Computed values

With DFT-PBE, we obtain for ZnCdO2 (P4/mmm) a volume of the conventional unit cell of 48.17 Å³ and a number of formula units Z of 1.
Calculations on Rb4ZnP2 (R-3m) with HISS yield a unit cell volume (hexagonal axes, Z = 3) of 808.9 Å³ and a volume per atom of 38.52 Å³.
With r2SCAN+rVV10, we obtain for F4 H8 N2 Zn1 (P21/c) a cell volume V (Z = 2) of 226.8 Å³.
With DFT-PBE, we obtain for Cu1 O1 (P42/mmc) a unit cell volume of 44.85 Å³, a number of atoms in the cell of 4 and a volume per atom of 11.21 Å³.